At the r2SCAN+U level, MnPO4 in C2/c (at 600 K) shows a median phonon group velocity (heat-carrying modes, κ_max direction) of 3.5 km s⁻¹ and a median lifetime of phonons carrying heat along the best-conducting direction of 4.0 ps.
According to HSE, MgPd2Te in P4/mmm has a computed electronic band gap Eg with SOC included of 0.00 eV.
According to Boltzmann equation in r2SCAN, Gd3YO6 in R-3 has a coherence fraction κC/(κP + κC) at 300 K from r2SCAN BTE calculations of 4.00 % and a mean relative phonon linewidth at 300 K (r2SCAN) of 1.7 %.
At the r2SCAN+rVV10 level, PbIn2Se4 in Pnma shows an energy liberated on incorporation of O2 of 4.09 eV per molecule and an O2 mass uptake (step 1) of 6.4 %.
According to r²SCAN, β-tridymite SiO2 in P63/mmc has a bulk modulus K of 158 GPa. When SiO2 (amorphous, fused silica) is measured, the bulk modulus is 36.9 GPa (Corning 7940).
At the r²SCAN level, Li12Mo5O20(AsO4) in P1 shows a bulk modulus K of 46 GPa.
According to r²SCAN, CaPd4CuGa2 in R-3m has a CIELAB lightness of 79, a CIE a* of 0.00, a CIE b* of 6 and a C* value in CIELAB color space of 6.
According to r²SCAN, Zr4P3S in R-3m has a product of resistivity and electron mean free path along the least favourable axis of 30.1 ×10⁻¹⁶ Ω m².
At the r2SCAN+rVV10 level, the random-alloy phase of CdGe(As0.104P0.896)2 in I-42d shows a mean nearest-neighbour Cd–As distance of 2.62 angstrom, a mean nearest-neighbour Cd–P distance of 2.55 angstrom, a mean nearest-neighbour Ge–As distance of 2.41 angstrom and a mean nearest-neighbour Ge–P distance of 2.33 angstrom.
According to HSE, CaNb3O6 in Immm has a computed E_gap of 0.47 eV.
At the r²SCAN level, Li2UZr2S6 in C2/m shows an orbital-resolved DOS at EF for U 6d (eV⁻¹ per U atom) of 0.54, an orbital-resolved DOS at EF for U 5f (eV⁻¹ per U atom) of 0.35, an orbital-resolved DOS at EF for Zr 4d (eV⁻¹ per Zr atom) of 1.04 and an orbital-resolved DOS at EF for S 3p (eV⁻¹ per S atom) of 0.097.
At the r²SCAN level, SrBiO(AsO4) in P-1 (at T = 300 K) shows a phonon thermal conductivity in the a direction inside one 100 nm grain of 2.2 W m⁻¹ K⁻¹, a single-grain lattice thermal conductivity κl (b axis, 100 nm grain) of 2.0 W m⁻¹ K⁻¹ and a phonon thermal conductivity in the c direction inside one 100 nm grain of 2.4 W m⁻¹ K⁻¹.